First-principles data

Au<sub>2</sub>HgO<sub>2</sub> in P4<sub>1</sub>2<sub>1</sub>2, tetragonal
functional: r2SCAN+D4
ΔH<sub>f</sub>: -0.17 eV per atom

CrMnO<sub>4</sub> in P1, triclinic
functional: r2SCAN+U
ΔH<sub>f</sub>: -1.90 eV per atom

Tl<sub>2</sub>SiBr<sub>6</sub> in Fm-3m, cubic
functional: DFT (PBE)
ΔH<sub>f</sub>: -0.74 eV per atom

UAs in P63/mmc
functional: DFT (PBE)
ΔH<sub>f</sub>: -0.55 eV per atom
measured: UAs (Fm-3m): formation enthalpy -234.3 kJ/mol (298 K)

Na<sub>6</sub>Si<sub>2</sub>O<sub>7</sub> in P1, triclinic
functional: DFT (LDA)
ΔH<sub>f</sub>: -2.41 eV per atom
measured: Na6Si2O7 (phase not stated): formation enthalpy -3632 kJ/mol (298 K)

BeHPO4·H2O in Cc
functional: DFT (r2SCAN)
ΔH<sub>f</sub>: -1.92 eV per atom

LiLuIn2 in Fm-3m
functional: DFT (r2SCAN)
ΔH<sub>f</sub>: -0.42 eV per atom

PtPdK<sub>2</sub> in Pmma, orthorhombic
functional: optB86b-vdW
ΔH<sub>f</sub>: 0.09 eV per atom

Ga<sub>8</sub>CuSc<sub>2</sub> in P4/mmm, tetragonal
functional: DFT (r2SCAN)
ΔH<sub>f</sub>: -0.38 eV per atom

Cu<sub>2</sub>BiNaO<sub>4</sub> in Imm2, orthorhombic
functional: DFT (r2SCAN)
ΔH<sub>f</sub>: -1.04 eV per atom

Ga<sub>2</sub>Sr<sub>3</sub>N<sub>4</sub> in C2/c, monoclinic
functional: DFT (r2SCAN)
ΔH<sub>f</sub>: -0.78 eV per atom

Hg<sub>4</sub>K in I4/mmm, tetragonal
functional: DFT (PBE)
ΔH<sub>f</sub>: -0.20 eV per atom
measured: Hg4K (phase not stated): formation enthalpy -90 kJ/mol

NaCaCuO2 in I4mm
functional: LAK
ΔH<sub>f</sub>: -1.96 eV per atom

příbramite (CuSbSe<sub>2</sub>)
functional: r2SCAN+rVV10
ΔH<sub>f</sub>: -0.25 eV per atom
measured: formation enthalpy -98.5 kJ/mol (298 K, EMF)

Hf5Sn2S12 in C2/m
functional: DFT (PBE)
ΔH<sub>f</sub>: -1.30 eV per atom

Al<sub>3</sub>Ni<sub>12</sub>Hf in P4/mmm, tetragonal
functional: DFT (PBE)
ΔH<sub>f</sub>: -0.46 eV per atom

AgCu<sub>3</sub>Br<sub>4</sub> in P-43m, cubic
functional: PW91
remark: doubtful: it includes the strain energy of another functional's geometry
ΔH<sub>f</sub>: -0.36 eV per atom

Pb<sub>3</sub>SrSe<sub>4</sub> in Pm-3m, cubic
functional: PET-OMAD-S (machine-learned potential)
ΔH<sub>f</sub>: -0.93 eV per atom

Cu<sub>8</sub>P<sub>4</sub>H in P4mm, tetragonal, spin-paired calculation
functional: DFT (r2SCAN)
ΔH<sub>f</sub>: -0.02 eV per atom

K2LiNi3O8 in R-3m
functional: r2SCAN+U
ΔH<sub>f</sub>: -1.12 eV per atom

B2 CuSc in Pm-3m, cubic
functional: DFT (r2SCAN)
ΔH<sub>f</sub>: -0.27 eV per atom

CsHBr2 in Immm
functional: r2SCAN+rVV10
ΔH<sub>f</sub>: -1.17 eV per atom

Bi<sub>7</sub>Cr<sub>3</sub>Cs<sub>3</sub>As<sub>2</sub> in Cm, monoclinic
functional: DFT (r2SCAN)
ΔH<sub>f</sub>: -0.16 eV per atom

FeNiF<sub>5</sub> in C2, monoclinic
functional: r2SCAN+U
ΔH<sub>f</sub>: -2.44 eV per atom

FeCsO<sub>2</sub> in Cmce, orthorhombic
functional: DFT (PBE)
ΔH<sub>f</sub>: -1.50 eV per atom

Mn<sub>2</sub>Mg<sub>5</sub>LiSe<sub>8</sub> in I-4m2, tetragonal
functional: DFT (r2SCAN)
ΔH<sub>f</sub>: -1.23 eV per atom

InIrRuTi in P4<sub>2</sub>/mmc, tetragonal
functional: DFT (r2SCAN)
ΔH<sub>f</sub>: -0.61 eV per atom

MoNbTiC<sub>2</sub> in R3m, rhombohedral
functional: DFT (r2SCAN)
ΔH<sub>f</sub>: -0.64 eV per atom

K7NaS4 in P-43m
functional: DFT (PBEsol)
ΔH<sub>f</sub>: -1.06 eV per atom

FeN in P6<sub>3</sub>mc, hexagonal
functional: DFT (r2SCAN)
ΔH<sub>f</sub>: -0.12 eV per atom

ZrTeSe in P-3m1
functional: r2SCAN+rVV10
ΔH<sub>f</sub>: -1.30 eV per atom

BaSb<sub>2</sub>Po<sub>5</sub> in P4/mmm, tetragonal
functional: DFT (r2SCAN)
ΔH<sub>f</sub>: -0.33 eV per atom